La$_{4}$SnSe$_{3}$ (No. 139), +0.8% uniaxial strain along [100]; DFT-PBEsol; atomic volume: 29.2 A^3/atom